First-principles data

* Mg3 Pd4 Sr2 (Cmce, #64): DFT-r2SCAN R at λ = 450 nm 49 %, R at λ = 550 nm 57 %, R at λ = 633 nm 62 %, R at λ = 650 nm 63 %